Simulation summary

[r²SCAN] Sr₂SiP₄ (I4̄2d): volume of the unit cell = 670.0 Å³, number of atoms in the cell = 28, volume per atom = 23.93 Å³
[r2SCAN+rVV10] Al₅Sb₃Te₃ (Pmm2): volume of the conventional unit cell = 336.5 Å³, number of atoms in the cell = 11, volume per atom = 30.59 Å³
[MACE-MPA-0 (machine-learned potential)] HfTiN2 (P3m1): cell volume V (12 atoms) = 128.1 Å³, volume per atom = 10.67 Å³
[r2SCAN+rVV10] FeRuZrGe (F4̄3m): unit cell volume = 228.0 Å³, number of atoms in the cell = 16
[r2SCAN+rVV10] AgCuHgSiS4 (I-4): cell volume = 326.4 Å³, number of atoms in the cell = 16
[r²SCAN] Cs2Ir2AlAs2Se2 (P-4m2): volume of the unit cell = 240.4 Å³, number of atoms in the cell = 9
[LDA] AlZn₂Ti₃ (P4/mmm): unit cell volume = 87.54 Å³, number of formula units Z = 1, volume per atom = 14.59 Å³
[r²SCAN] Pd₄RbAs₂ (R3̄m): cell volume V (hexagonal axes, Z = 6) = 906.4 Å³